DFT results

* tungsten cobalt boride W₃CoB₃ (Cmcm), (130)-oriented surface, top layer 2 B, then W₂B: DFT (r2SCAN) half the trace of the surface stress tensor (tensile positive) 5.1 N/m
* Pb2HgCrO6 (P-1), (001) surface, ending in O over PbO: r²SCAN+rVV10 half the trace of the surface stress tensor (tensile positive) 0.2 N/m
* CoNiAsO₆ (P3̄1c), (21̄1̄2)-oriented surface, top layer a half layer of NiO₂, then 2 O: DFT (r2SCAN) half the trace of the surface stress tensor (tensile positive) 0.4 N/m
* yttrium molybdenum carbide YMoC₂ (Pnma), (101)-oriented surface, top layer Y, then C and Y: DFT (r2SCAN) half the trace of the surface stress tensor (tensile positive) -3.3 N/m
* MoO2(NO3)2 (P21/c), (10-1) surface, ending in half a plane of O over N, 2 O, O, Mo, O, half a plane of O and 2 O: r²SCAN+rVV10 half the trace of the surface stress tensor (tensile positive) 0.0 N/m
* Bi2PdO4 (P4/ncc), (001) surface, ending in PdO4 over 4 Bi: DFT (r2SCAN) half the trace of the surface stress tensor (tensile positive) 0.8 N/m
* Ca3Cu4Al2 (C2/m), (010) surface, ending in Ca3Cu4Al2 over Ca3Cu4Al2: DFT (r2SCAN) half the trace of the surface stress tensor (tensile positive) 0.4 N/m
* BaNb2O6 (C2221), (001) surface, ending in half a plane of O over O: DFT (r2SCAN) half the trace of the surface stress tensor (tensile positive) -1.1 N/m
* beryllium tin antimonide BeSnSb₂ (I4̄2d), (001)-oriented surface, top layer a half layer of Sb, then BeSn: r²SCAN+rVV10 half the trace of the surface stress tensor (tensile positive) 0.8 N/m
* strontium calcium iridium oxide Sr₃CaIrO₆ (R3̄c), (112̄0)-oriented surface, top layer 2 Sr, then 2 O: DFT (r2SCAN) half the trace of the surface stress tensor (tensile positive) 0.5 N/m
* Au-Be compound Au₂Be (I4/mmm), (001)-oriented surface, top layer Au, then Be: DFT (r2SCAN) half the trace of the surface stress tensor (tensile positive) 3.8 N/m
* Sr2CaReO6 (P21/c), (010) surface, ending in O over O and Sr: DFT (r2SCAN) half the trace of the surface stress tensor (tensile positive) -0.4 N/m
* Tb-Ni-Sn compound Tb₂Ni₂Sn (P4/mbm), (100)-oriented surface, top layer Tb, then Ni: DFT (r2SCAN) half the trace of the surface stress tensor (tensile positive) 1.1 N/m
* La-Mn-Ir compound La₂MnIr₃ (R3̄m), (0001)-oriented surface, top layer a half layer of Mn, then La: DFT (r2SCAN) half the trace of the surface stress tensor (tensile positive) 3.5 N/m
* yttrium scandium nitride YScN₂ (R3̄m), (101̄4)-oriented surface, top layer YScN₂, then YScN₂: DFT (r2SCAN) half the trace of the surface stress tensor (tensile positive) 2.9 N/m
* B20 MnSi (P213), (100) surface, ending in MnSi over MnSi: DFT (r2SCAN) half the trace of the surface stress tensor (tensile positive) 1.7 N/m
* scandium telluride Sc₇Te (Cmcm), (010)-oriented surface, top layer 2 Sc, then Sc₂Te: DFT (r2SCAN) half the trace of the surface stress tensor (tensile positive) 0.7 N/m
* GdPd2Ge2 (I4/mmm), (001) surface, ending in half a plane of Gd over Ge: DFT (r2SCAN) half the trace of the surface stress tensor (tensile positive) 0.3 N/m
* MoCr₃La₂Sr₂O₁₂ (C2/m), (113̄)-oriented surface, top layer 4 O, then O: r²SCAN+U half the trace of the surface stress tensor (tensile positive) 0.6 N/m
* BaSn2O3 (C2/c), (111) surface, ending in Sn over Ba: DFT (r2SCAN) half the trace of the surface stress tensor (tensile positive) 0.4 N/m
* zirconium titanium nitride Zr₂TiN (Immm), (011)-oriented surface, top layer a half layer of Ti, then Zr: DFT (r2SCAN) half the trace of the surface stress tensor (tensile positive) 1.9 N/m
* LaIrSi-type PtBaAs, (100)-oriented surface, top layer Pt, then Ba: r²SCAN+rVV10 half the trace of the surface stress tensor (tensile positive) 0.7 N/m
* Th-Ir-Al compound ThIrAl (P6̄2m), (101̄0)-oriented surface, top layer Th, then Ir: DFT (r2SCAN) half the trace of the surface stress tensor (tensile positive) 1.7 N/m
* Pr-Ni-In compound Pr₁₁Ni₄In₉ (Cmmm), (100)-oriented surface, top layer 2 In (out of Ni₂In₂), then 2 Pr, Pr, 2 Ni (out of Ni₂In₂) and 2 In: DFT (r2SCAN) half the trace of the surface stress tensor (tensile positive) 0.4 N/m